When LuAsSe in No. 62 is calculated with DFT-r2SCAN, the unit-cell volume (12 atoms) is 254.8 Å³.

We ran DFT-r2SCAN on YBi3O4Se2 in No. 38 and found that its unit cell volume is 366.6 Å³ and its number of formula units Z is 2.

We ran DFT-r2SCAN on Al4CO4 in No. 82 and found that its unit cell volume (Z = 2) is 210.1 Å³ and its volume per atom is 11.67 Å³.

When K2SiP2 in No. 72 is calculated with DFT-r2SCAN, the volume of the unit cell is 543.0 Å³, the number of atoms in the cell is 20 and the volume per atom is 27.15 Å³.

We ran PET-OMAD-S (machine-learned potential) on In4GaAlN6 in No. 8 and found that its cell volume is 333.1 Å³ and its number of formula units Z is 2.

When Si4Sn3Ge in No. 215 is calculated with DFT-PBEsol, the volume of the conventional unit cell (8 atoms) is 203.8 Å³ and the volume per atom is 25.48 Å³.

When In5AlP6 in No. 6 is calculated with BEEF-vdW, the cell volume V is 307.5 Å³ and the number of formula units Z is 1.

We ran r2SCAN+rVV10 on BiPoCl in No. 156 and found that its unit-cell volume (Z = 1) is 100.7 Å³ and its volume per atom is 33.56 Å³.

We ran r2SCAN+U on MnAs4O7 in No. 1 and found that its conventional cell volume (Z = 2) is 388.1 Å³.

When RuCo3Ni4Ge4 in No. 156 is calculated with DFT-PBEsol, the volume of the conventional unit cell (Z = 1) is 139.8 Å³.

When Nb2FeNiSn2 in No. 122 is calculated with DFT-HSE06, the volume of the unit cell is 415.0 Å³ and the number of formula units Z is 4.

When Mg2STe in No. 156 is calculated with DFT-r2SCAN, the unit-cell volume is 111.0 Å³ and the number of formula units Z is 1.

We ran DFT (LDA) on InHCl2 in No. 166 and found that its cell volume V (hexagonal axes) is 352.0 Å³ and its number of atoms in the cell is 12.

We ran PBEsol+D3(BJ)-ATM on Hf2IrAl8 in No. 123 and found that its cell volume (11 atoms) is 178.8 Å³ and its volume per atom is 16.26 Å³.

When Rh3Ru5 in P2/m is calculated with DFT-PBEsol, the unit-cell volume is 107.2 Å³ and the number of formula units Z is 1.

We ran DFT-PBEsol on FeNi2 in No. 63 and found that its cell volume is 127.8 Å³, its number of atoms in the cell is 12 and its volume per atom is 10.65 Å³.